1. Br8MnNa3Tl3 (space group R-3m): r2SCAN+U+rVV10 m*_DOS (electrons) 0.59 mₑ, conduction-band effective DOS at 300 K 1.1e+19 cm⁻³, CB1–CB2 separation within the CBM spin channel 0.39 eV, valence-band hole effective mass 0.81 mₑ, hole DOS effective mass 1.1 mₑ, effective density of states in the valence band at 300 K 3e+19 cm⁻³
2. InGaAl2P2Sb2 (space group P2): DFT (r2SCAN) formation enthalpy -0.3 eV atom⁻¹
3. Ca3InO (space group Pm-3m): hybrid DFT (HSE06) volume per atom 23 Å3/atom
4. Ruddlesden-Popper Ba2O4Sn, Sn 3d core level, reference: white tin, in space group 141: DFT (r2SCAN) binding energy below the valence band edge 484.19 eV, core-electron binding energy shift (ΔCEBE) -0.71 eV, initial-state shift -2.43 eV, final-state contribution to the CLS 1.72 eV
5. Ta5W2 (space group R-3m): DFT (r2SCAN) reflectivity for light of wavelength 450 nm 49 %, reflectivity for light of wavelength 550 nm 49 %, reflectivity for light of wavelength 633 nm 49 %, reflectivity for light of wavelength 650 nm 50 %
6. CdMgO3Zn (space group P2_1/m): DFT (LDA) electron effective mass m* 0.20 mₑ
7. C10H6Cl2AuI4N2 (space group P-1), (001) biaxial strain, ε∥ = -3%, ε⊥ = 0: r2SCAN+D3(BJ) ⟨dNN⟩ 1.465 Å, minimum first-shell coordination distance d_min of H 1.079 Å, maximum first-shell bond length around hydrogen 1.081 Å
8. C10H12INO6S (space group P1): hybrid DFT (HSE06) calculated band-gap energy 4.8 eV
9. Al3SnTa2 (space group Fmmm): r2SCAN+SOC formation enthalpy 0.0 eV atom⁻¹
10. HfNi2Si2 (space group I4/mmm): DFT (PBEsol) formation enthalpy -0.8 eV atom⁻¹
11. R-3m Sr3V2O8(0001) on Fm-3m PbTe(111): r2SCAN+rVV10 work of separation 0.55 J/m^2, shortest film–substrate distance 2.40 Å, interface dipole -2.21 eV
12. Cu2ZnSnSe2S2 (space group Fmm2), electrons: HSE06 with spin–orbit coupling thermoelectric power at 600 K and a carrier density of 1e+18 cm⁻³ -337 μV/K, thermoelectric power at 600 K and a carrier density of 1e+19 cm⁻³ -161 μV/K, thermoelectric power at 600 K and a carrier density of 1e+20 cm⁻³ -87 μV/K